DFT results

V6InSb (Pm-3) was studied in HSEsol+SOC, where its calculated band gap equals 0.00 eV.
zinc selenite (P2₁/c) was studied in r²SCAN, where its rms displacement at 298 K (O, a) equals 0.124 Å, its rms displacement at 298 K (O, b) equals 0.124 Å and its rms displacement at 298 K (O, c) equals 0.118 Å.
YSc₅Zn₆ (Immm) was studied in r²SCAN, where its colour CIELAB (L*) equals 75, its colour CIELAB (a*) equals 1, its colour CIELAB (b*) equals 2 and its colour CIELAB (C*) equals 3.
Ni (001) in contact with KBr (001) was studied in r²SCAN+rVV10 (remark: this method failed a lab check: a work of adhesion's change between two substrates), where its work of separation equals 0.56 J/m², its work of adhesion (at most twice the metal's surface energy) equals 0.56 J/m² and its contact angle equals 144 degrees.
Within PET-OMat-S+D3(BJ) (machine-learned potential), KCdP (P4/nmm) is found to have a bulk modulus of 35 GPa.
C₄H₈CuN₂O₆ (P2₁/c) was studied in r²SCAN+rVV10, where its shear modulus equals 6.0 GPa, its Young's modulus equals 16.4 GPa, its Poisson ratio equals 0.36, its density equals 1.88 g/cm³, its hydrostatic bulk modulus equals 16.9 GPa and its universal anisotropy index equals 6.0.
Ba₂SrCl₆ (P6̄2m) ([11̄00]–[0001] shear strain: +1.5%) was studied in r²SCAN+D3(BJ)-ATM (remark: without LO-TO splitting), where its highest zone-center phonon frequency equals 233 cm-1.
pyrite-type nickel difluoride was studied in r²SCAN+U, where its largest spin moment within a sphere equals 1.76 μB, its mean spin splitting in the top 1 eV of filled states equals 0.028 eV, its mean spin splitting in the bottom 1 eV of empty states equals 0.009 eV and its best other order less best altermagnet equals 0.2 meV per magnetic atom. Experiment gives NiF2 (rutile, P42/mnm) an ordered moment of 2 μB (for Ni).
Within HSE, KHg(CN)2Cl·H2O (Pnma) is found to have a calculated band gap of 4.19 eV.
Within HSE, V₂O₃F₃ (P1) is found to have a sizes of the largest moments within atomic spheres (V) of 0.75 μB and a sizes of the largest moments within atomic spheres (O) of 0.13 μB.
(AsCl₃)₃(Cl₂) (Cm) was studied in r²SCAN+rVV10, where its calculated band gap equals 2.80 eV.
ScTi5W2Zn4 (I4/mmm) was studied in LDA, where its net magnetic moment equals 0.03 μB/atom.
chromium monoarsenide (P6₃/mmc) was studied in r²SCAN, where its density equals 6.31 g/cm³, its energy above competing phases equals -106 meV/atom, its cohesive energy equals 3.58 eV/atom and its states at Fermi level equals 0.32 per eV per atom. In experiments on CrAs (B31 (MnP type), Pnma), the density is 6.81 g/cm³.
CsMnTe₂ (C2/m) was studied in r²SCAN+rVV10, where its energy above hull equals 51 meV/atom, its cohesive energy equals 3.17 eV/atom, its density equals 5.35 g/cm³ and its formation energy with spin-orbit coupling equals -0.855 eV/atom.
ZrTi₂Ni₂Pd₂As₄ (Pm) was studied in r²SCAN, where its states at the Fermi level per eV per atom of its element (Zr 4d) equals 0.31, its states at the Fermi level per eV per atom of its element (Ti 3d) equals 0.45, its states at the Fermi level per eV per atom of its element (Ni 3d) equals 0.19, its states at the Fermi level per eV per atom of its element (Pd 4d) equals 0.079, its states at the Fermi level per eV per atom of its element (As 4s) equals 0.005 and its states at the Fermi level per eV per atom of its element (As 4p) equals 0.066.
Au4GaSn2Sb (P2/m) was studied in r²SCAN, where its colour CIELAB (L*) equals 92, its colour CIELAB (a*) equals -1, its colour CIELAB (b*) equals -1 and its colour CIELAB (C*) equals 1.
Within r²SCAN+U, a neutral O vacancy in Li3VO4 (I-42m) (O-rich) is found to have a formation energy of 5.72 eV.
Mn₃As₂ (Cmc2₁) was studied in r²SCAN, where its elastic constant (C11) equals 110 GPa, its elastic constant (C12) equals 28.1 GPa, its elastic constant (C13) equals 40.2 GPa, its elastic constant (C22) equals 98.2 GPa, its elastic constant (C23) equals 38.4 GPa and its elastic constant (C33) equals 125 GPa.
I-42d CaGeN2(100) on P21/m TiS3(101) was studied in r²SCAN+rVV10, where its work of separation equals 1.29 J/m², its shortest distance across equals 1.69 Å and its interface dipole equals -0.172 eV.
Within r²SCAN, 14H-carborundum (P3m1) (at T = 600 K) is found to have a frequency below which heat is carried (50%) of 204 cm-1 and a frequency below which heat is carried (90%) of 398 cm-1.
Neutral antisite Te on the Ni sublattice in NiTeO₂ (R3̄m) (32 atoms/cell) was studied in r²SCAN, where its density of states within about 0.4 eV of the Fermi level equals 0.173 states/eV per atom, its spin polarisation near the Fermi level equals 3.45 % and its largest spin moment on one atom equals 1.647 μB.
AuInCr₄S₈ (F4̄3m) was studied in r²SCAN, where its elastic constant (C11) equals 130 GPa, its elastic constant (C12) equals 75.0 GPa and its elastic constant (C44) equals 44.9 GPa.
Within r²SCAN, Ti2TaCo3 (P4/mmm) is found to have a site moments (Ti) of -0.23 μB and a site moments (Ta) of 0.17 μB.
Electron carriers in CdAlSbSe (R3m) was studied in r²SCAN + spin-orbit coupling (remark: The undoped crystal's own electrons and holes change the coefficient by 10 μV/K or more up to 10¹⁸ per cm³ at 900 K, and the second set's often at heavier doping and lower temperature too. Those values hang on the gap, and on giving electrons and holes the same relaxation time. r2SCAN usually makes a gap too narrow. HSE06 gives these bands a gap of 1.06 eV), where its highest power factor over relaxation time (300 K) equals 1.4 ×10¹⁰ W/(m K² s), its highest power factor over relaxation time (600 K) equals 4.0 ×10¹⁰ W/(m K² s) and its highest power factor over relaxation time (900 K) equals 7.2 ×10¹⁰ W/(m K² s).